LuMo5 (space group P4/mmm), +0.5% uniaxial strain along [100] by r²SCAN -> lowest optical phonon frequency at Γ (imaginary shown as negative) 65.21 cm-1
Mg3BN3 (space group P4/mmm), -1.5% biaxial strain in the (001) plane by vdW-DF-cx -> lowest optical phonon frequency at Γ (imaginary shown as negative) 145.3 cm-1
ZrPt2S2Se4 (space group P3m1), +1.5% shear strain between [11-20] and [1-100] by rVV10 -> lowest optical phonon frequency at Γ (imaginary shown as negative) 25.55 cm-1
Ba4Hf3O10 (space group I4/mmm), +0.75% shear strain between [100] and [001] by GGA-PBEsol -> lowest optical phonon frequency at Γ (imaginary shown as negative) 50.06 cm-1
Cd3Al3Sb3SO2 (space group Cm) by SevenNet-l3i5 (machine-learned potential) -> lowest optical phonon frequency at Γ (imaginary shown as negative) 45.28 cm-1
WCo4Al3 (space group I4/mmm) by PET-OMat-S (machine-learned potential) -> lowest optical phonon frequency at Γ (imaginary shown as negative) 160.1 cm-1
MgB2GeN4 (space group I-42m), at 4 GPa by GGA-PBEsol -> lowest optical phonon frequency at Γ (imaginary shown as negative) 316.9 cm-1, mean clamped-ion dielectric constant 5.342, isotropically averaged refractive index n(λ → ∞) 2.311, birefringence (ne − no) 0.098
SrO2 (space group Immm), +1% uniaxial strain along [100] by r²SCAN -> lowest optical phonon frequency at Γ (imaginary shown as negative) 182.6 cm-1